DFT results

At the rev-vdW-DF2 level, infinite-layer CaCuO2 (-2% uniaxial deformation along [100]) shows a volume per atom of 11.9 Å³/atom.

At the r²SCAN+rVV10 level, glassy germanium-selenium-sulfur (42 at.% Ge, 30 at.% Se and 28 at.% S) (remark: a learned potential made the glass; this method failed its lab check; its conductivities tend to be low) shows a thermal conductivity at 300 K from Allen-Feldman theory of 0.201 W m⁻¹ K⁻¹ and a thermal diffusivity a (T = 300 K) of 0.139 mm²/s.

At the r2SCAN level, orthorhombic Ca2Au2Hg3 (Cmmm) shows an E_f of -0.57 eV atom⁻¹.

At the r2SCAN level, orthorhombic Sc2TiNiCu2Al3 (Amm2) shows an imaginary dielectric function ε_2 (interband only) at 0.5 eV of 35, an imaginary dielectric function ε_2 (interband only) at 0.75 eV of 35, an imaginary dielectric function ε_2 (interband only) at 1 eV of 37, an imaginary dielectric function ε_2 (interband only) at 1.25 eV of 37, an imaginary dielectric function ε_2 (interband only) at 1.5 eV of 31 and an imaginary dielectric function ε_2 (interband only) at 2 eV of 22.

According to HSE06 + SOC, electrons in tetragonal Cu3NbO4 (I-42m) has a Seebeck coefficient at 600 K and a carrier concentration of 1e+18 cm⁻³ of -498 uV/K, a Seebeck coefficient at 600 K and a carrier concentration of 1e+19 cm⁻³ of -302 uV/K and a Seebeck coefficient at 600 K and a carrier concentration of 1e+20 cm⁻³ of -126 uV/K.

At the r²SCAN+rVV10 level, orthorhombic In5Ga2Bi2 (Cmce) shows a volume per atom of 26.0 Å³/atom.

At the HSE06 level, trigonal Cs2CoS2F (P-3m1) (+1.5% uniaxial deformation along [0001]) shows a theoretical minimum direct band gap of 2.258 eV, a strain energy per atom of 1.442 meV atom⁻¹ and a uniaxial stress σ (positive in tension) of 1.397 GPa.

According to r2SCAN, monoclinic MnPd4Sb (C2/m) has a zz component of the Mn electric-field-gradient tensor in its principal axis system of 2.76 ×10²¹ V/m², a quadrupole asymmetry parameter for manganese of 0.49, an absolute value of eQV_zz/h at the manganese nucleus of 22.0 MHz, a highest nuclear quadrupole resonance frequency of manganese of 6.33 MHz, a zz component of the Sb electric-field-gradient tensor in its principal axis system of -3.82 ×10²¹ V/m² and a quadrupole asymmetry parameter for antimony of 0.48.

At the r2SCAN level, Ta2WOs (Fm-3m) shows a total magnetic moment per atom of 0.00 Bohr magnetons per atom.

At the r²SCAN+rVV10 level, orthorhombic Ba2MnZrSe5 (Cmc21) shows an elastic shear modulus of 22.4 GPa, an elastic modulus (E) of 57.2 GPa, a Poisson ratio of 0.28, a density of 5.36 g cm⁻³, a bulk modulus under hydrostatic loading of 42.0 GPa and a Ranganathan–Ostoja-Starzewski anisotropy index of 0.51.

According to r2SCAN, monoclinic K3PuO4(OH)2·2H2O (P21/c) has an effective density of states in the valence band at 300 K of 1e+20 cm⁻³, an energy offset ΔE to the next same-spin valence band of 0.05 eV and an energy spacing ΔE between the α- and β-spin valence-band tops of 0.14 eV.

According to r2SCAN, trigonal K3Nb3O6(BO3)2 (P31m) (remark: signs depend on the cell's orientation) has a r33^el of -4.15 pm/V, a r13^el of -0.83 pm/V, a r51^el of -0.84 pm/V and a r11^el of -0.47 pm/V.

According to r²SCAN+rVV10, tetragonal Tl2MgSnSe4 (I-42m) has an effective hole mass parallel to the ab plane of 0.36 m_e and a c-axis hole effective mass of 2.6 m_e.

At the r²SCAN with HSE06 band edges level, an interstitial lithium atom in orthorhombic Cu2O3 (Fdd2) (μ_i fixed by the host's decomposition phases) (remark: further charges may be stable) shows a formation energy with the Fermi level at midgap of 0.36 eV.

According to r2SCAN, orthorhombic Ti3O3N2 (Cmc21) (absolute temperature 300 K) has a 3rd-order/2nd-order force ratio in percent for thermal displacements with classical statistics of 13, a % of heat-carrying phonon scattering from 4ph processes of 8 and a percentage of lattice thermal conductivity from wave-like tunnelling of 9.

At the r2SCAN level, tetragonal Ru2CrGa (P4/mmm) shows an elastic shear modulus of 133 GPa, an elastic modulus (E) of 336 GPa, a Poisson ratio of 0.26, a density of 10.2 g cm⁻³, a bulk modulus under hydrostatic loading of 238 GPa and a Ranganathan–Ostoja-Starzewski anisotropy index of 0.17.